[r2SCAN+U+rVV10] monoclinic Ag3NiBr8 in C2/m, No. 12: magnetic moment = 0.0 μB/atom
[r2SCAN+U+rVV10] monoclinic HgFeBrF4 in C2/m, No. 12: magnetic moment = 0.0 μB/atom
[HSE06] rhombohedral La6MoO12 in R-3, No. 148: magnetic moment = 0.0 μB/atom
[r2SCAN+U] rhombohedral Ag2MnPdCl6 in R3, No. 146: magnetic moment = 0.3 μB/atom
[optB86b-vdW] trigonal NbWTiO9 in P3m1, No. 156, on the lattice of NbWIrO9: magnetic moment = 0.0 μB/atom
[r2SCAN] MgNb4O10 in P1: magnetic moment = 0.0 μB/atom
[r2SCAN+U] K3Li2Ti2F11 in C2/m: magnetic moment = 0.0 μB/atom
[r2SCAN] Mn2Fe3 in C2/c: magnetic moment = 3.2 μB/atom